Calculated properties

* amorphous Si58Al21Li21 oxide: r2SCAN (remark: a learned potential made the glass) ε(0) 5.22
* Si0.72B0.28O1.01N0.57 glass: r2SCAN (remark: a learned potential made the glass) ε(0) 4.96
* amorphous Si51Sr27B22 oxide: r2SCAN (remark: a learned potential made the glass) ε(0) 6.346
* Ta2O5-ZrO2-SiO2 glass (molar ratio 47.1:32.4:20.6): r2SCAN (remark: a learned potential made the glass) ε(0) 15.616
* In2O3-Al2O3-SnO2-ZnO glass (molar ratio 33.3:21.7:32.6:12.4): r2SCAN (remark: a learned potential made the glass) ε(0) 13.016
* amorphous Sn62Ga20Hf10Si8 oxide: r2SCAN (remark: a learned potential made the glass) ε(0) 13.958
* In2O3-SnO2-Ga2O3 glass (42.5 mol% SnO2 and 11.8 mol% Ga2O3, balance In2O3): r2SCAN (remark: a learned potential made the glass) ε(0) 15.805
* amorphous Si51H49 at 1.882 g/cm³: r2SCAN (remark: a learned potential made the glass) ε(0) 9.733
* amorphous Si52B34Mg14 oxide: r2SCAN (remark: a learned potential made the glass) ε(0) 4.701
* amorphous Si64Al21B15 oxynitride with 47% N: r2SCAN (remark: a learned potential made the glass) ε(0) 6.096
* Al2O3-Y2O3-SiO2 glass (molar ratio 42.6:31.3:26.1): r2SCAN (remark: a learned potential made the glass) ε(0) 10.281
* Si0.42N0.32H0.26 glass (2.024 g/cm3): r2SCAN (remark: a learned potential made the glass) ε(0) 7.101